Computed values

* PuCm2O6 [P-3m1]: r²SCAN+U spin polarization P of the electric current 100 %
* Na4MnPu3S8 [R-3m]: DFT-r2SCAN spin polarization P of the electric current 100 %